compound  space group  system  lab value  theory  remark  result
Sc2(SeO3)3 (scandium selenite)  P63/m  -  -  r²SCAN+rVV10  -  calculated density 3.69 g/cm^3; ΔE vs. competing phases -16 meV/atom; E_coh 4.99 eV per atom
ordered Bi2Te0.5S2.5  P21/m  -  -  r²SCAN+rVV10  -  calculated density 6.71 g/cm^3; ΔE vs. competing phases 29 meV/atom; E_coh 3.20 eV per atom
C5Ti4V  I4/m  -  -  PBEsol  -  calculated density 5.22 g/cm^3; ΔE vs. competing phases 10 meV/atom; N(E_F) 0.28 per eV per atom
LiN  Pnma  -  -  r²SCAN  -  calculated density 2.06 g/cm^3; ΔE vs. competing phases 26 meV/atom; E_coh 3.54 eV per atom; N(E_F) 0.23 per eV per atom
Sc2VMoC4  R-3m  -  -  r²SCAN  -  calculated density 5.49 g/cm^3; ΔE vs. competing phases 81 meV/atom; E_coh 6.61 eV per atom; N(E_F) 0.34 per eV per atom
NbO6Re  P21  -  -  r²SCAN+rVV10  -  calculated density 5.80 g/cm^3; ΔE vs. competing phases 79 meV/atom; E_coh 6.12 eV per atom
CoLaN3  P21/c  -  -  r²SCAN  -  calculated density 6.12 g/cm^3; ΔE vs. competing phases 71 meV/atom; E_coh 5.18 eV per atom
amorphous Hf66Ta21Si13 oxide  -  -  -  r²SCAN+rVV10  a learned potential made the glass  mass density (ρ) 7.976 g/cm^3; Young modulus 117.460 GPa; average cation coordination number 5.859; mean bond distance 2.037 Å; E_form -3.444 eV per atom
MgSrY2  P4mm  -  -  r²SCAN  -  calculated density 3.42 g/cm^3
CoCl2·H2O  Pna21  -  -  r²SCAN+U+rVV10  -  calculated density 2.87 g/cm^3
Be2TlZr2  P4/mbm  -  -  r²SCAN  -  calculated density 8.01 g/cm^3; ΔE vs. competing phases 37 meV/atom; E_coh 4.45 eV per atom; N(E_F) 0.38 per eV per atom
amorphous iron-silicon-boron (57 at.% Fe, 11 at.% Si and 32 at.% B)  -  -  -  r²SCAN  a learned potential made the glass  mass density (ρ) 6.631 g/cm^3; mean coordination number ⟨r⟩ 11.59; mean bond distance 2.376 Å; E_form -0.044 eV per atom
GeSe3S  P1  no spin  -  r²SCAN+rVV10  -  calculated density 4.29 g/cm^3; E_coh 3.23 eV per atom
LiNbF6 (lithium hexafluoroniobate)  R-3  -  -  r²SCAN  -  calculated density 3.34 g/cm^3; ΔE vs. competing phases -84 meV/atom; E_coh 5.04 eV per atom
non-crystalline Si–Al–O–N (37.3 at.% Si, 5.1 at.% Al, 8.6 at.% O and 49 at.% N)  -  -  -  r²SCAN+rVV10  a learned potential made the glass  mass density (ρ) 3.025 g/cm^3; Young modulus 240.524 GPa; average cation coordination number 4.040; mean bond distance 1.743 Å; E_form -1.366 eV per atom
PdSe  P42/m  -  density = 7.8 g/cm³  r²SCAN  -  calculated density 7.68 g/cm^3; ΔE vs. competing phases -22 meV/atom; E_coh 3.70 eV per atom; N(E_F) 0.05 per eV per atom
Au3Cu3Pt2  P2/m  (1+1) SL  -  r²SCAN  -  calculated density 16.46 g/cm^3; average nearest-neighbor distance 2.681 Å; unit-cell parameter a 4.694 Å; unit-cell parameter b 2.788 Å; lattice parameter c 9.279 Å; conventional unit cell angle β 103.2 deg
ordered HfGe0.5Si1.5  Pmmn  -  -  r²SCAN  -  calculated density 8.57 g/cm^3; ΔE vs. competing phases 32 meV/atom; E_coh 5.64 eV per atom; N(E_F) 0.20 per eV per atom
GeO4Sn2  I4/mcm  -  -  r²SCAN+rVV10  -  calculated density 5.92 g/cm^3; ΔE vs. competing phases 304 meV/atom; E_coh 4.57 eV per atom
amorphous Si36Mg34Y22Ti8 oxynitride with 31% N  -  -  -  a learned potential  -  mass density (ρ) 3.552 g/cm^3; atomic number density ρ_0 80.295 atoms/nm³; average cation coordination number 4.918
Ti3MoC4  R-3m  -  -  r²SCAN  -  calculated density 5.88 g/cm^3; ΔE vs. competing phases 62 meV/atom; E_coh 7.02 eV per atom; N(E_F) 0.24 per eV per atom
CrB-type tantalum monoboride  -  -  density = 14 g/cm³ (ceramic, bulk density)  r²SCAN+rVV10  -  calculated density 14.26 g/cm^3; ΔE vs. competing phases -70 meV/atom; E_coh 8.22 eV per atom; N(E_F) 0.20 per eV per atom
As2LuO8Sc  I-4m2  -  -  HSE06  -  calculated density 5.686 g/cm^3; average nearest-neighbor distance 1.769 Å; unit-cell parameter a 6.870 Å; lattice parameter c 6.161 Å; average distance from the As site to its 4 nearest neighbors 1.680 Å
AuCuCoSn  Pmmm  -  -  r²SCAN  -  calculated density 12.30 g/cm^3; average nearest-neighbor distance 2.671 Å; unit-cell parameter a 3.652 Å; unit-cell parameter b 3.898 Å; lattice parameter c 4.156 Å